Simulation summary

Formula, Space group, Case, Functional, Atomic volume [A^3/atom]
intermetallic HfPd2Pt, I4/mmm, -, r²SCAN, 16.0
SrGaN, P4/nmm, -, r²SCAN, 18.7
PbH3F2NOS, P-1, at 0.5 gigapascals, r2SCAN+rVV10+SOC, 13.4
Al4PBiSb2, P-4m2, -, r²SCAN, 27.6
magnesium cadmium sulfide (Mg2Cd3S5), Imm2, -1% isotropic strain within the (100) plane, r2SCAN+D3(BJ)-ATM, 23.7
hafnium iridium silicide (Hf2Ir3Si), R-3m, -, r²SCAN, 15.9
Ba2Mg2SeS3, Pmm2, uniaxially strained by +1% along [001], GGA-PBEsol, 25.5
Y10Mg3Ni, P63/mmc, -, r²SCAN, 29.4